Calculated properties

At the r2SCAN meta-GGA level, Mg2Pd6BP [P-1] shows a real part of the relative permittivity at 633 nm of -0.14 and an imaginary relative permittivity (2nk) at 633 nm of 18.

At the r2SCAN meta-GGA level, Ti5Ru4Zn [P4/mmm] shows a real part of the relative permittivity at 633 nm of 18 and an imaginary relative permittivity (2nk) at 633 nm of 35.

At the r2SCAN meta-GGA level, Sc2NiPt [Fm-3m] shows a real part of the relative permittivity at 633 nm of -2.8 and an imaginary relative permittivity (2nk) at 633 nm of 7.2.

According to r2SCAN meta-GGA, WPd6Cu [P4/mmm] has a real part of the relative permittivity at 633 nm of -10 and an imaginary relative permittivity (2nk) at 633 nm of 43.

According to r2SCAN meta-GGA, shandite Ni3Sn2S2 has a real part of the relative permittivity at 633 nm of -1.6 and an imaginary relative permittivity (2nk) at 633 nm of 17.

According to r2SCAN meta-GGA, Sr2SnSi2 [Cmmm] has a real part of the relative permittivity at 633 nm of -0.88 and an imaginary relative permittivity (2nk) at 633 nm of 13.

At the r2SCAN meta-GGA level, CaMg3Au2 [Pmc21] shows a real part of the relative permittivity at 633 nm of -14 and an imaginary relative permittivity (2nk) at 633 nm of 14.

According to r2SCAN meta-GGA, Ta4Ge2C [Pbam] has a real part of the relative permittivity at 633 nm of 6.0 and an imaginary relative permittivity (2nk) at 633 nm of 21.

According to r2SCAN meta-GGA, MgPtTe [F-43m] has a real part of the relative permittivity at 633 nm of 9.7 and an imaginary relative permittivity (2nk) at 633 nm of 8.8.

According to r2SCAN+rVV10, ICl5 [Pm] has a real part of the relative permittivity at 633 nm of 2.7 and an imaginary relative permittivity (2nk) at 633 nm of 1.8.

At the r2SCAN meta-GGA level, Ce6Mg23Si [Fm-3m] shows a real part of the relative permittivity at 633 nm of -6.8 and an imaginary relative permittivity (2nk) at 633 nm of 17.

At the r2SCAN meta-GGA level, Y2Ni4InSn3 [P-4m2] shows a real part of the relative permittivity at 633 nm of -2.7 and an imaginary relative permittivity (2nk) at 633 nm of 11.